Computed values

- AlSbO4 (Cmmm): fully quasi-harmonic phonons in HSE06 (with r2SCAN's k-mesh correction) average linear thermal expansion coefficient at 300 K (HSE06, full QHA) 4.6 ppm/°C